DFT results

- C2ScTa (space group R-3m, no. 166): PET-OMAD-S (machine-learned potential) unit-cell volume (hexagonal axes, 12 atoms) 137.3 Å³
- chalcopyrite-type BeP2Si: LAK unit-cell volume 270.7 Å³, number of atoms in the cell 16, volume per atom 16.92 Å³
- Co3MoRh3Ti (space group P4mm, no. 99): DFT-PBEsol unit-cell volume 99.62 Å³, number of formula units Z 1, volume per atom 12.45 Å³
- Cu2IP (space group P-6m2, no. 187): PBE+D3(BJ) unit-cell volume 265.7 Å³, number of formula units Z 3, volume per atom 22.14 Å³